Calculated properties

## Cu₂PdAuSn₂ (#129)
PET-OMat-S (machine-learned potential) results
cell volume (Z = 2): 215.3 Å³

## Y₃Au₇In₂ (#164)
r2SCAN results
cell volume (Z = 1): 248.0 Å³

## Li3SnSb3Te7 (R3)
r2SCAN results
cell volume (hexagonal axes): 1241 Å³
number of formula units Z: 3
volume per atom: 29.54 Å³

## WB₄ (#166)
r2SCAN+rVV10 results
cell volume (hexagonal axes): 123.6 Å³
number of formula units Z: 3

## RhAsP (#14)
PBEsol results
cell volume: 192.1 Å³
number of atoms in the cell: 12

## ordered Ga₀.₅Al₀.₅As (#8)
PBE results
cell volume: 566.4 Å³
number of atoms in the cell: 24
volume per atom: 23.60 Å³

## LuYSnC (#186)
r2SCAN results
cell volume: 171.8 Å³
number of formula units Z: 2
volume per atom: 21.48 Å³

## C₁₄H₁₂O₂S₂ (#2)
r2SCAN+rVV10 results
cell volume (Z = 2): 584.4 Å³

## ScGaN₂ (#38)
HSE06 results
cell volume: 250.3 Å³
number of formula units Z: 6

## AgCu2BiSe4 (I-42m)
SevenNet-l3i5 (machine-learned potential) results
cell volume: 410.1 Å³
number of atoms in the cell: 16

## WInAl₂ (#139)
r2SCAN results
cell volume (8 atoms): 133.1 Å³

## MgCu₃O₄ (#38)
MACE-MPA-0 (machine-learned potential) results
cell volume (16 atoms): 197.9 Å³
volume per atom: 12.37 Å³

## Cr2CoB2 (Immm)
r2SCAN results
cell volume: 88.10 Å³
number of formula units Z: 2
volume per atom: 8.810 Å³

## Ti₃FeB₇ (#63)
r2SCAN results
cell volume: 376.2 Å³
number of atoms in the cell: 44

## δ-TiCu (P4/mmm)
MACE-MPA-0 (machine-learned potential) results
cell volume (2 atoms): 28.85 Å³
volume per atom: 14.43 Å³

## Ge₄SiC (#156)
PET-MAD-S 1.6 (machine-learned potential) results
cell volume: 109.9 Å³
number of atoms in the cell: 6

## rocksalt TlI
PBEsol results
cell volume: 325.2 Å³
number of formula units Z: 4
volume per atom: 40.65 Å³

## Pt₇LiCu₄ (#25)
SevenNet-0 (machine-learned potential) results
cell volume: 172.2 Å³
number of atoms in the cell: 12
volume per atom: 14.35 Å³

## CoGa₂Al₆ (#189)
PBEsol results
cell volume (9 atoms): 140.1 Å³
volume per atom: 15.56 Å³

## Ba2Au4Ge5 (Fmmm)
r2SCAN results
cell volume (Z = 4): 1022 Å³

## RbFeSiO4 (Pna21)
PBE+U results
cell volume (28 atoms): 476.0 Å³

## BaTaO₃ (#194)
SevenNet-l3i5 (machine-learned potential) results
cell volume (Z = 6): 436.9 Å³
volume per atom: 14.56 Å³

## Li₅TiNAs₂ (#123)
PBEsol results
cell volume (Z = 1): 120.5 Å³

## K₃As (#194)
PET-OMAD-S+D3(BJ) (machine-learned potential) results
cell volume: 268.4 Å³
number of formula units Z: 2

## CrCo₂Zn (#123)
r2SCAN results
cell volume: 46.40 Å³
number of formula units Z: 1

## Na₂CdZnF₆ (#225)
PBEsol results
cell volume: 579.8 Å³
number of formula units Z: 4
volume per atom: 14.50 Å³

## monoclinic BaBiO₃ (#12)
SevenNet-l3i5 (machine-learned potential) results
cell volume: 344.7 Å³
number of formula units Z: 4

## MgY₂NiCd (#65)
PBEsol results
cell volume (Z = 4): 449.0 Å³
volume per atom: 22.45 Å³

## Mo₃Si₄ (#139)
r2SCAN results
cell volume (14 atoms): 191.4 Å³

## MnSe (P4/nmm)
r2SCAN+rVV10 results
cell volume: 92.56 Å³
number of atoms in the cell: 4

## C₆H₇NS (#2)
r2SCAN+rVV10 results
cell volume: 591.0 Å³
number of formula units Z: 4

## SrAg₂Al₃ (#191)
r2SCAN results
cell volume (6 atoms): 120.9 Å³
volume per atom: 20.16 Å³